DFT results

1. PbTeO3 [P41], (100) surface, ending in O over O and Pb2Te2, from the bulk band edges: HSE06 surface electron affinity 2.44 eV
2. amorphous Se-Si-As-Te (23 at.% Si, 18 at.% As and 18 at.% Te, balance Se): r2SCAN+rVV10 (remark: a learned potential made the glass; this method failed its lab check; its conductivities tend to be low) Allen-Feldman thermal conductivity (100 K) 0.114 W/(m K), Allen-Feldman thermal conductivity (150 K) 0.122 W/(m K), Allen-Feldman thermal conductivity (200 K) 0.126 W/(m K), Allen-Feldman thermal conductivity (250 K) 0.129 W/(m K), Allen-Feldman thermal conductivity (400 K) 0.132 W/(m K), Allen-Feldman thermal conductivity (500 K) 0.133 W/(m K)
3. BiTiS2 [P2/c, no. 13]: r²SCAN shear modulus 22.8 GPa, Young's modulus 61.9 GPa, Poisson ratio 0.36, density 6.05 g/cm³, hydrostatic bulk modulus 71.7 GPa, universal anisotropy index 7.1
4. Pd8AuGa2 [Immm]: r²SCAN field gradient Vzz (Ga) -3.18 ×10²¹ V/m², field gradient's asymmetry (Ga) 0.45, quadrupole coupling size (Ga) 13.2 MHz, highest NQR line (Ga) 6.80 MHz